Q: What does DFT (r2SCAN) give for SrRhZnIn (space group R3m)?
A: The volume-normalized absorption cross section of a small nanosphere in water (400–700 nm) is 23 μm²/μm³ and the volume-normalized absorption cross section of a small nanosphere in water (700–1350 nm) is 4.8 μm²/μm³.

Task: estimate the DFT (r2SCAN) result for AlPtRuMn (space group F-43m, no. 216).
Answer: lowest q = 0 optical phonon frequency ν_opt (minus sign if imaginary) 173.9 1/cm

Task: estimate the r2SCAN+rVV10 with HSE06 band edges result for the HfO2 (011) (Pbca)/rhombohedral CaPdF6 (01-12) interface.
Answer: valence band discontinuity ΔEv (positive if higher in HfO2) 2.04 eV and conduction band discontinuity ΔEc (positive if higher in HfO2) 3.62 eV

Q: What does hybrid DFT (HSE06) give for the Fe(Al) defect in AlScN2 (space group Pmc2_1, no. 26) (1 in 8) (remark: doubtful: it includes the strain energy of another functional's geometry)?
A: The substitution energy is 2.49 eV.

Q: What does DFT (r2SCAN) give for the V(Ag)^{×} defect in Ga7Ag2Sr3 (space group C2/m, no. 12) (36-atom cell)?
A: The mean outward NN displacement Δr around the defect is -0.096 angstrom and the maximum host-atom displacement is 0.156 angstrom.

Q: What does r2SCAN+rVV10 give for the CaCl2·6H2O(0001) surface (space group P321, no. 150) (top layer Cl, then 3 H, from the bulk band edges)?
A: The surface IP is 8.55 eV.

Q: What does r2SCAN+SOC give for electrons in PtK2Br4 (space group P4/mmm, no. 123)?
A: The Seebeck coefficient (1e+18 cm⁻³ doping, 900 K) is -657 μV K⁻¹, the Seebeck coefficient (1e+19 cm⁻³ doping, 900 K) is -460 μV K⁻¹, the Seebeck coefficient (1e+20 cm⁻³ doping, 900 K) is -266 μV K⁻¹ and the Seebeck coefficient (1e+21 cm⁻³ doping, 900 K) is -92 μV K⁻¹.

Q: What does DFT (PBEsol) give for K2TeCl4Br2 (space group I4/mmm, no. 139)?
A: The lowest q = 0 optical phonon frequency ν_opt (minus sign if imaginary) is -48.14 1/cm, the average ε∞ is 3.739, the n∞ (orientational average) is 1.934 and the birefringence n∥ − n⊥ relative to the optic axis is 0.127.

Task: estimate the r2SCAN with HSE06 band edges result for the Al(Cu) defect in Al2Cu2TeSe3 (space group C2, no. 5) (remark: further charges may be stable).
Answer: (+2/0) thermodynamic transition level above the valence band edge 1.37 eV and (+2/0) thermodynamic transition level below the conduction band edge 0.72 eV

Q: What does DFT (r2SCAN) give for Ga6Pd5 (space group Immm, no. 71)?
A: The Bader volume averaged over Pd sites is 17.3 Å3 and the Bader volume averaged over Ga sites is 13.6 Å3.

Q: What does r2SCAN+rVV10 give for the Ga5P3Se3(010) surface (space group Cc, no. 9)?
A: The surface energy per unit area is 0.50 J m⁻².

Q: What does r2SCAN+rVV10 give for the Ge(i)^{×} defect in Sc2Ge2Te5 (space group R3m, no. 160) (36-atom cell)?
A: The maximum host-atom displacement is 0.199 angstrom.